DFT results

Calculations on Zr2AlSn3 [Amm2, no. 38] with r2SCAN yield a ρλ product along the least favorable axis of 40.3 ×10⁻¹⁶ Ω m².

With HSE06+D3, we obtain for C6H10O6 [C2, no. 5] (at 4 GPa) a longest H bond length in the first coordination shell of 1.097 Å and a ΔV/V of -13.55 %.

With HSE06, we obtain for AsP2BrO8 [C2/m, no. 12] a theoretical minimum vertical gap between the valence and conduction bands of 3.02 eV and a theoretical band-gap energy (incl. SOC) of 2.97 eV.

Calculations on Fe2Ni7 [P-31m, no. 162] with r2SCAN yield a V/N of 10.8 Å3/atom.

Calculations on a hafnium atom occupying an aluminum lattice site adjacent to a missing aluminum atom (HfAl–VAl) in 2H-aluminium nitride with HSE06 (remark: shallow levels aren't counted) yield a maximum stable charge of 2 e and a most negative stable charge state of -2 e.

Calculations on luzonite-type In3GaAs4 [P-43m] with r2SCAN+rVV10 yield a V/N of 26.6 Å3/atom.

Calculations on HfZrTiNi3PdAs4 [Pm, no. 6] with r2SCAN yield an occupation n_5d per Hf atom of 3.1, a band center ε_5d − EF of occupied Hf states of -3.23 eV, an occupation n_4d per Zr atom of 3.2, a band center ε_4d − EF of occupied Zr states of -3.01 eV, an occupation n_3d per Ti atom of 3.0 and a band center ε_3d − EF of occupied Ti states of -2.32 eV.

With r2SCAN, we obtain for LiK2BiCl6 [R3] a V/N of 27.8 Å3/atom.

With r2SCAN, we obtain for Y2Ni2Cu3 [C2/m, no. 12] an electric field gradient (EFG) Vzz at yttrium nuclei of 5.54 ×10²¹ V/m², an Y-site field-gradient asymmetry parameter of 0.40, an electric field gradient (EFG) Vzz at nickel nuclei of -2.96 ×10²¹ V/m², a Ni-site field-gradient asymmetry parameter of 0.64, a Ni quadrupolar coupling constant CQ (absolute value) of 11.6 MHz and a highest nuclear quadrupole resonance frequency of nickel of 6.17 MHz.

With PBEsol, we obtain for NbMo2 [Fd-3m, no. 227] a density of states N(E) averaged over approximately EF ± 0.4 eV of 1.071 states/eV per atom and a highest Γ-point phonon frequency of the simulation cell of 366.2 cm^-1.

Calculations on MnAg3 [Pm-3m, no. 221] with BLYP (remark: not the ground state) yield a V/N of 18.6 Å3/atom.

With HSE06, we obtain for amorphous Si66Y23La11 oxide (remark: a learned potential made the glass) a theoretical band gap including tail states of 5.868 eV.